Compound & Space group & Case & Theory & Result \\
\hline
Lu (lutetium) & No. 194 & -2% uniaxial strain along [0001] & WC & near-Fermi-level density of states (DOS, window half-width ≈ 0.2 eV) 1.494 states/eV per atom; average Fermi velocity 3.575 10⁵ m/s \\
TaPaBaO$_{6}$ & No. 216 & - & r2SCAN & mean atomic volume 16 Å³/atom \\